formula, space group, theory, result, experiment
Na2Fe(SO4)F3, P21/m, HSE, sizes of the largest moments within atomic spheres (Fe) 4.07 μB; sizes of the largest moments within atomic spheres (F) 0.10 μB, -
KNa4Pd3F12, Im-3, HSE, sizes of the largest moments within atomic spheres (Pd) 0.21 μB, -
NiAsO4, I41md, HSE, sizes of the largest moments within atomic spheres (Ni) 1.08 μB, -
NaCrAs2O7, C2, HSE, sizes of the largest moments within atomic spheres (Cr) 2.47 μB, -
BaCaCuO3, C2/m, HSE, sizes of the largest moments within atomic spheres (Cu) 0.63 μB, -
BaTi12Se16, P-1, HSE, sizes of the largest moments within atomic spheres (Ti) 1.04 μB, -
beta-NaFeO2, -, HSE, sizes of the largest moments within atomic spheres (Fe) 3.75 μB, "ordered moment 4.2 μB (β, for Fe, 290 K)"
Cs2LiVCl6, P-3m1, HSE, sizes of the largest moments within atomic spheres (V) 1.75 μB, -
Ag4ICl8, C2/m, HSE, sizes of the largest moments within atomic spheres (Ag) 0.21 μB; sizes of the largest moments within atomic spheres (Cl) 0.14 μB, -
Zn3V4(PO4)6, P-1, HSE, sizes of the largest moments within atomic spheres (V) 1.51 μB, -
LiFe(SeO4)Cl, P21/m, HSE, sizes of the largest moments within atomic spheres (Fe) 3.40 μB, -
Rb5O2Cl2, C2/m, HSE, sizes of the largest moments within atomic spheres (O) 0.51 μB, -
PbV2Cl6, P-31m, HSE, sizes of the largest moments within atomic spheres (V) 2.49 μB, -
Mn3Sn(PO4)4, Pm, HSE, sizes of the largest moments within atomic spheres (Mn) 4.08 μB, -
Na3Tl3NiBr8, R-3m, HSE, sizes of the largest moments within atomic spheres (Ni) 1.68 μB, -
Na2NiSnF8, Cmmm, HSE, sizes of the largest moments within atomic spheres (Ni) 1.72 μB, -
K2MgV3F12, C2/m, HSE, sizes of the largest moments within atomic spheres (V) 1.90 μB, -
Y2MoO5, Pnma, HSE, sizes of the largest moments within atomic spheres (Mo) 1.17 μB, -
Cs2NaVCl6, Fm-3m, HSE, sizes of the largest moments within atomic spheres (V) 1.76 μB, -
Ag3ZnF6, P21/c, HSE, sizes of the largest moments within atomic spheres (Ag) 0.61 μB, -
ZnScMo3O8, Cc, HSE, sizes of the largest moments within atomic spheres (Mo) 1.56 μB, -
K3Na3ScCl8, R-3m, HSE, sizes of the largest moments within atomic spheres (Sc) 0.69 μB, -
PaGeSe3, Pmc21, HSE, sizes of the largest moments within atomic spheres (Pa) 0.81 μB, -
Tutton salt Tl2Ni(SO4)2·6H2O, -, HSE, sizes of the largest moments within atomic spheres (Ni) 1.74 μB, -